Computed values

Q: What does r2SCAN give for Sc2Se3 [R-3]?
A: The energy above hull is 18 meV/atom, the cohesive energy is 5.08 eV/atom and the density is 4.40 g/cm³.
In experiments on Sc2Se3 (Fddd), the cohesive energy is 4.91 eV per atom (heats of formation). In experiments on Sc2Se3 (Sc2S3 type, orthorhombic, Fddd), the density is 4.55 g/cm³ (298 K).

Task: estimate the r²SCAN+rVV10 result for (NH4)2Zn2P6O18·8H2O [P-1].
Answer: hole density of states mass 6.8 m_e, effective density of valence states at 300 K 4.4e+20 per cm³ and distance to the next valence band 0.06 eV

Q: What does r2SCAN give for La2Co [Pnma]?
A: The mean Bader basin volume (La) is 26.4 Å³ and the mean Bader basin volume (Co) is 26.7 Å³.

Task: estimate the r2SCAN result for Ti3Ni2Rh [P4/mmm].
Answer: electrons per atom (filled shells, Ti 3d) 2.9, band centre from the Fermi level (filled shells, Ti 3d) -2.44 eV, electrons per atom (filled shells, Ni 3d) 8.8, band centre from the Fermi level (filled shells, Ni 3d) -2.51 eV, electrons per atom (filled shells, Rh 4d) 8.3 and band centre from the Fermi level (filled shells, Rh 4d) -3.70 eV

Q: What does r2SCAN give for YbGaGe [P6_3/mmc]?
A: The reflectance (450 nm) is 51 %, the reflectance (550 nm) is 50 %, the reflectance (633 nm) is 51 % and the reflectance (650 nm) is 51 %.

Q: What does linear response in r²SCAN give for ZrNb13N [P4/mmm] (spin-orbit: if heavy)?
A: The electron-phonon coupling λ is 1.42.

Q: What does HISS give for MgCu2SiSe4 [I-42m]?
A: The hole mass (harmonic mean over directions) is 0.461 m_e, the shear modulus (Hill average) is 27.08 GPa, the Young's modulus (Hill average) is 71.28 GPa, the elastic constant C11 is 91.15 GPa, the elastic constant C12 is 56.23 GPa and the elastic constant C13 is 51.88 GPa.

Task: estimate the HSE06+SOC result for electrons in TlIO4 [I41/a].
Answer: highest power factor over relaxation time (300 K) 13 ×10¹⁰ W/(m K² s), highest power factor over relaxation time (600 K) 32 ×10¹⁰ W/(m K² s) and highest power factor over relaxation time (900 K) 43 ×10¹⁰ W/(m K² s)

Q: What does PBEsol give for In2GaAlSb2P2 [P1]?
A: The volume is 26.7 Å³ per atom.

Task: estimate the r2SCAN result for Sc2RhPt [Fm-3m].
Answer: plasma frequency 6.58 eV, rms Fermi velocity 7.28 ×10⁵ m/s and resistivity times mean free path 8.58 ×10⁻¹⁶ Ω m²

Task: estimate the r2SCAN result for NaSn2(PO4)3 [R-3].
Answer: field gradient Vzz (P) 0.58 ×10²¹ V/m² and field gradient's asymmetry (P) 0.23

Task: estimate the LDA result for Bi2OS2 [P4/nmm] ((110) in-plane biaxial strain of +3%) (remark: without LO-TO splitting).
Answer: highest zone-center phonon frequency 463 cm⁻¹

Task: estimate the r2SCAN result for TlNpNbO6 [P-31c].
Answer: effective density of valence states at 300 K 6.8e+19 per cm³, distance to the next valence band of its spin 0.09 eV and distance to the valence top of the other spin 0.29 eV

Task: estimate the r²SCAN and r²SCAN+rVV10 result for Sr2CaP4 [Fdd2].
Answer: largest Pockels coefficient 1.95 pm/V, largest n3r 50.4 pm/V and largest n3r over the permittivity along the field 3.24 pm/V

Task: estimate the r²SCAN+rVV10 result for LaCrSb3 [Pbcm].
Answer: states at the Fermi level per eV per atom of its element (La 5d) 0.37, states at the Fermi level per eV per atom of its element (La 4f) 0.091, states at the Fermi level per eV per atom of its element (Cr 3d) 0.54, states at the Fermi level per eV per atom of its element (Sb 5s) 0.038 and states at the Fermi level per eV per atom of its element (Sb 5p) 0.31

Task: estimate the r2SCAN result for Ba2Pd8As [Amm2].
Answer: field gradient Vzz (Ba) -4.00 ×10²¹ V/m², field gradient's asymmetry (Ba) 0.55, quadrupole coupling size (Ba) 22.8 MHz, highest NQR line (Ba) 12.0 MHz, field gradient Vzz (As) 2.98 ×10²¹ V/m² and field gradient's asymmetry (As) 0.93

Q: What does r²SCAN+rVV10 shifted to the HSE06 gap give for IBr [Cmcm]?
A: The calculated onset above band gap is 0.22 eV, the onset of direct absorption at 10 per μm is 2.94 eV, the direct absorption at 589 nm is 0.00 per μm and the efficiency of an ideal solar cell 0.5 μm thick by direct absorption is 11.2 %.

Q: What does r2SCAN give for Sr4PtO6 [R-3c]?
A: The vibrational free energy (50 K) is 52 meV/atom, the vibrational free energy (100 K) is 50 meV/atom, the vibrational free energy (200 K) is 37 meV/atom, the vibrational free energy (298 K) is 17 meV/atom, the vibrational free energy (600 K) is -86 meV/atom and the vibrational free energy (1000 K) is -280 meV/atom.

Task: estimate the r²SCAN with HSE06 band edges result for V_O in Bi2Mg4O9 [P-3c1] (12g, (x, y, z) = (0.03, 0.37, 0.92), μi fixed by the compound's decomposition phases) (remark: further charges may be stable).
Answer: formation energy with Fermi level in mid gap 1.39 eV

Task: estimate the PBEsol result for Cd4SSeTe2 [Cmmm].
Answer: volume 24.0 Å³ per atom

Task: estimate the r2SCAN result for Ta2W2Cu [I4/mmm].
Answer: lattice constant a 3.206 Å, lattice constant c 15.50 Å, density 16.54 g/cm³ and mean distance to the nearest neighbour 2.718 Å

Q: What does r²SCAN+rVV10 give for HfSnBr6 [P-31c]?
A: The mean Bader basin volume (Hf) is 12.6 Å³, the mean Bader basin volume (Sn) is 22.9 Å³ and the mean Bader basin volume (Br) is 38.0 Å³.

Q: What does r²SCAN and r²SCAN+rVV10 give for HgZn2Se3 [Cc] (remark: signs depend on the cell's orientation)?
A: The Pockels coefficient (r33) is -7.99 pm/V, the Pockels coefficient (r21) is -5.20 pm/V, the Pockels coefficient (r62) is -4.43 pm/V, the Pockels coefficient (r23) is 4.29 pm/V, the Pockels coefficient (r11) is 4.08 pm/V and the Pockels coefficient (r51) is 3.43 pm/V.

Task: estimate the r2SCAN result for Rh6Ga5Si [Immm].
Answer: resistivity times mean free path along worst axis 18.0 ×10⁻¹⁶ Ω m²